DFT results

According to r2SCAN+rVV10, sulfur (C222₁, orthorhombic) has a cell volume of 198.0 Å³ and a number of atoms in the cell of 8.
At the DFT (PBE) level, Na₃Li₃Sb₂ (sodium lithium antimonide) (P3m1, trigonal) shows a cell volume of 199.6 Å³ and a number of atoms in the cell of 8.